DFT results

We ran DFT (PBEsol) on Al$_4$PtCuTa$_4$ [Amm2, No. 38] and found that its cell volume (Z = 2) is 311.4 Å³.
We ran PET-OMAD-S+D3(BJ) (machine-learned potential) on Mo$_3$WS$_8$ [P-6m2, No. 187] and found that its cell volume V is 196.0 Å³, its number of formula units Z is 1 and its volume per atom is 16.34 Å³.
We ran DFT (r2SCAN) on TaScBa$_2$O$_6$ [P4/mmm, No. 123] and found that its unit cell volume (Z = 1) is 140.2 Å³.
We ran MACE-MPA-0 (machine-learned potential) on NbTaBa$_3$O$_8$ [R3m, No. 160] and found that its unit cell volume (hexagonal axes, 39 atoms) is 718.8 Å³ and its volume per atom is 18.43 Å³.
When HgAuCs [Imm2, No. 44] is calculated with DFT (PBE), the volume of the unit cell is 412.6 Å³ and the number of atoms in the cell is 12.
When Al$_3$CuNbTi [R3m, No. 160] is calculated with DFT (r2SCAN), the cell volume V (hexagonal axes) is 270.8 Å³ and the number of atoms in the cell is 18.
We ran r²SCAN+rVV10 on Cd$_3$Te$_2$F$_2$ [P4$_2$/nmc, No. 137] and found that its volume of the conventional unit cell (14 atoms) is 348.0 Å³.
We ran PET-OMat-S (machine-learned potential) on Sn$_2$SeTe [R-3m, No. 166] and found that its unit cell volume (hexagonal axes) is 724.8 Å³ and its number of formula units Z is 6.
We ran DFT (r2SCAN) on WTi$_3$Si$_4$ [Pmmm, No. 47] and found that its conventional cell volume (Z = 1) is 115.4 Å³.
We ran rev-vdW-DF2 on Zr2Sn3S4Se6 [P3m1] and found that its volume of the unit cell (15 atoms) is 369.8 Å³.
When Zn$_2$CdMg$_3$O$_6$ [P3m1, No. 156] is calculated with WC, the cell volume is 151.8 Å³ and the number of formula units Z is 1.
When CsCl-type ZnY is calculated with DFT (r2SCAN), the unit cell volume is 45.36 Å³ and the number of atoms in the cell is 2.
When L12 PtFe$_3$ [Pm-3m, No. 221] is calculated with DFT (PBE), the volume of the unit cell is 52.21 Å³ and the number of atoms in the cell is 4.
When TaHf$_2$B$_6$ [P6/mmm, No. 191] is calculated with DFT (r2SCAN), the cell volume is 86.26 Å³ and the number of atoms in the cell is 9.
When MoSc$_4$Lu$_2$N$_8$ [Cm, No. 8] is calculated with DFT (r2SCAN), the conventional cell volume is 373.8 Å³ and the number of atoms in the cell is 30.
We ran SCAN+rVV10 on In$_2$MgP$_2$ [P6$_3$/mmc, No. 194] and found that its volume of the conventional unit cell is 224.4 Å³ and its number of formula units Z is 2.
We ran PET-OMat-S (machine-learned potential) on Li$_2$Pd$_3$Sr [P6/mmm, No. 191] and found that its cell volume V (Z = 1) is 108.6 Å³ and its volume per atom is 18.10 Å³.
We ran DFT (PBE) on monoclinic Sn₄SSeTe₂ [P2/m, #10] and found that its volume of the conventional unit cell is 235.9 Å³ and its number of formula units Z is 1.
We ran vdW-DF3-opt1 on Zn$_2$MgSbS$_4$ [I-42m, No. 121] and found that its volume of the conventional unit cell is 364.7 Å³ and its number of formula units Z is 2.
When Bi$_2$Ti$_6$N [P-3m1, No. 164] is calculated with PET-OMAD-S (machine-learned potential), the cell volume V is 146.3 Å³ and the number of atoms in the cell is 9.
We ran DFT (PBEsol) on CdEuGeS$_4$ [Ama2, No. 40] and found that its cell volume is 637.3 Å³, its number of formula units Z is 4 and its volume per atom is 22.76 Å³.
When InK$_3$SbAs [Pmc2$_1$, No. 26] is calculated with DFT (r2SCAN), the conventional cell volume is 389.4 Å³ and the number of formula units Z is 2.
We ran DFT (PBEsol) on Hf4C2AsSe [P-6m2] and found that its unit cell volume (Z = 1) is 123.5 Å³.
We ran DFT (LDA) on Sn$_2$Ba [P-3m1, No. 164] and found that its unit-cell volume is 99.57 Å³ and its number of formula units Z is 1.
We ran DFT (r2SCAN) on tetragonal BaSc₃InON [P4/nmm, tetragonal] and found that its conventional cell volume (14 atoms) is 282.2 Å³.
When VZnAgO$_4$ [I-4, No. 82] is calculated with DFT (r2SCAN), the unit cell volume is 210.6 Å³ and the number of atoms in the cell is 14.
When Ta3Li2 [I4/mmm] is calculated with BEEF-vdW, the unit cell volume is 175.1 Å³, the number of atoms in the cell is 10 and the volume per atom is 17.51 Å³.
When Ga2AlP3 [C222] is calculated with GAM, the cell volume V (24 atoms) is 498.2 Å³ and the volume per atom is 20.76 Å³.
We ran DFT (r2SCAN) on Au$_2$PdBa$_6$ [P2$_1$/c, No. 14] and found that its unit-cell volume is 801.7 Å³ and its number of atoms in the cell is 18.
We ran SCAN on Al$_2$Co [I4/mmm, No. 139] (remark: doubtful: a missing or small moment may come from starting with too little spin, or none) and found that its unit cell volume is 74.78 Å³, its number of formula units Z is 2 and its volume per atom is 12.46 Å³.
When NiRuSi$_2$ [P4mm, No. 99] is calculated with DFT (r2SCAN), the unit cell volume (4 atoms) is 48.91 Å³ and the volume per atom is 12.23 Å³.
When Na$_2$Ge$_3$P$_3$ [C2/m, No. 12] is calculated with DFT (r2SCAN), the volume of the conventional unit cell is 723.2 Å³ and the number of atoms in the cell is 32.